DFT results

formula  space group  system  method  lowest optically allowed excitonic transition energy [eV]
rhombohedral NiSrF₆  No. 166  at 4 GPa  HSE06+BSE  2.901